First-principles data

crystal  space group  system  method  remark  result
CaRhCoP2  I-4m2  (100) surface, 5.8 Å film  DFT (r2SCAN)  doubtful: it includes the strain energy of another functional's geometry  surface formation energy 1.3 J/m^2
wurtzite zinc telluride  P6_3mc  -  r2SCAN+rVV10  -  VB1–VB2 splitting 0.00 eV
Ba4In6O13  Iba2  -  hybrid DFT (HSE06)  -  calculated minimum direct energy gap 1.63 eV; calculated SOC-corrected band gap 1.63 eV
tetragonal Ba2AgLiTe2F2  P-4m2  +2.25% shear strain between [001] and [100]  DFT (r2SCAN)  -  optical absorption threshold at 10 per micron 3.246 eV; optical reflectance for 589 nm light 18.84 %; refractive index n (λ = 589 nm) 2.534; extinction coefficient at 589 nm 0.000; refractive index n (λ = 193 nm) 1.337; extinction coefficient at 193 nm 1.546